We ran r2SCAN+SOC on the (010) surface of Ca3Pt4Si2 (C2/m) (8.5 Å film) and found that its N(E) within ~0.2 eV of E_F is 0.462 states/eV per atom. We ran r2SCAN on InMoO₃ (C2/m) and found that its magnetization M is 0.00 Bohr magnetons per atom. When Y₂PdTe (Cmcm) is calculated with r2SCAN+rVV10, the yttrium 4d occupation number per atom is 2.0, the occupied Y 4d band center relative to the Fermi level is -2.49 eV, the palladium 4d occupation number per atom is 9.3, the occupied Pd 4d band center relative to the Fermi level is -3.38 eV, the tellurium 5s occupation number per atom is 1.6 and the occupied Te 5s band center relative to the Fermi level is -12.34 eV. We ran r2SCAN on the (101̄0) facet of Sn₃SiO₈ (P3₂21) and found that its surface formation energy is 0.80 J/m^2. When L12 Mn₃Ge (+2.4% uniaxial strain along [001]) is calculated with PBEsol (remark: without LO-TO splitting), the highest Γ-point phonon frequency is 307 cm-1. When NaFeAs (P4/nmm) is calculated with r2SCAN, the m_h (∥ ab) is 0.62 m₀ and the effective mass of holes in the c direction is 13 m₀. We ran HSE06 on ScInW2N6 (Pm) (-3% biaxial strain in the (100) plane) (remark: without LO-TO splitting) and found that its highest Γ-point phonon frequency is 1021 cm-1. We ran r2SCAN on Zr₂MoAl₃ (R3̄m) and found that its imaginary part of the interband dielectric function at 0.5 eV is 63, its imaginary part of the interband dielectric function at 0.75 eV is 60, its imaginary part of the interband dielectric function at 1 eV is 34, its imaginary part of the interband dielectric function at 1.25 eV is 31, its imaginary part of the interband dielectric function at 1.5 eV is 24 and its imaginary part of the interband dielectric function at 2 eV is 19. When CuMg₆CoO₈ (P4/mmm) is calculated with r2SCAN+U, the G is 117 GPa, the tensile modulus is 286 GPa, the Poisson's ratio σ is 0.23, the crystallographic density D_x is 4.40 g/cm3, the bulk modulus under hydrostatic loading is 175 GPa and the universal anisotropy is 0.13. We ran r2SCAN on La₂Ga₃Al (Fmmm) and found that its K_0 is 71 GPa. When AcBiOS2 (P4/nmm) is calculated with r2SCAN, the bismuth 6s occupation number per atom is 1.9, the bismuth 6s band centre (filled states only, valence band top at zero) is -10.09 eV, the bismuth 6p occupation number per atom is 2.0, the bismuth 6p band centre (filled states only, valence band top at zero) is -3.07 eV, the actinium 6d occupation number per atom is 1.2 and the actinium 6d band centre (filled states only, valence band top at zero) is -1.99 eV. We ran r2SCAN on the (100) facet of K₂S₂O₈ (P1̄) (outermost layer K, subsurface O) and found that its surface formation energy is 0.21 J/m^2.